Formula  Space group  Case  Theory  Remark  Result
Tl₃La₂HoSe₆  C2/m  -  r2SCAN+rVV10 shifted to the HSE06 gap  -  long-wavelength index of refraction 2.68; ε∞ 7.21; n(589 nm) 2.93; optical anisotropy Δn in the long-wavelength limit 0.039; birefringence at 589 nm 0.051; lowest photon energy with direct absorption coefficient α_dir ≥ 1 μm⁻¹ 2.86 eV
AgIr(SO₄)₂  C2/m  Hᵢ  r2SCAN with HSE06 band edges  further charges may be stable  ε(+1/-1) − Ev 1.94 eV; Ec − ε(+1/-1) 1.68 eV
Zn₂VWO₆  P2₁/c  -  r2SCAN+U  -  mean Bader atomic volume of zinc 9.2 Å³; mean Bader atomic volume of vanadium 8.0 Å³; mean Bader atomic volume of tungsten 9.5 Å³; mean Bader atomic volume of oxygen 11.2 Å³
(20-23)-oriented hP12-WB₂ surface  P6₃/mmc  -  DFT-PBEsol  -  E_surf 2.8 J/m²
AlLa  Pm-3m  -  DFT-r2SCAN  -  atomic volume 28 Å3/atom
hexagonal BaAl₂O₄  P6₃  -  DFT-r2SCAN  -  square root of the per-axis mean-square displacement (MSD) of Ba at 0 K 0.039 Å; square root of the per-axis mean-square displacement (MSD) of Al at 0 K 0.044 Å; square root of the per-axis mean-square displacement (MSD) of O at 0 K 0.063 Å
BiFePaO₆  Cmm2  -  r2SCAN+U  -  absolute value of the spin moment μS at the Fe site (SOC included) 3.98 μ_B
Sc₂Zr₈O₁₉  P-4m2  n-type carriers  HSE06 with spin–orbit coupling  -  S (900 K, doping 1e+18 cm⁻³) -554 μV K⁻¹; S (900 K, doping 1e+19 cm⁻³) -356 μV K⁻¹; S (900 K, doping 1e+20 cm⁻³) -159 μV K⁻¹